Calculated properties

We ran r2SCAN on Au1 Ba1 Mg1 Zn2 (Imm2) and found that its bulk modulus is 48 GPa.
We ran r2SCAN on In4 Li2 Mg1 Pt4 Ti4 (P-42m) and found that its bulk modulus is 134 GPa.
When Cs1 F7 Ga1 Mn1 (C2) is calculated with r²SCAN+U, the bulk modulus is 46 GPa.
We ran PET-MAD-S 1.6 (machine-learned potential) on Al1 Au1 (P2_1/m) (remark: doubtful: it relaxed to a cell whose proportions differ from the given one's by over 8%) and found that its bulk modulus is 111 GPa.